Calculated properties

According to HSE06, Cu2 O5 V1 (space group P-1, No. 2) has a net magnetic moment μ of 0.1 μB/atom.
According to r2SCAN, Ca1 Ge2 Mn1 Ru1 (space group I-4m2, No. 119) has a net magnetic moment μ of 0.6 μB/atom.
At the r2SCAN level, Sc2InGa (space group P4/mmm) shows a net magnetic moment μ of 0.0 μB/atom.
According to r2SCAN, Ti2Co2Ni (space group Cmcm) has a net magnetic moment μ of 0.1 μB/atom.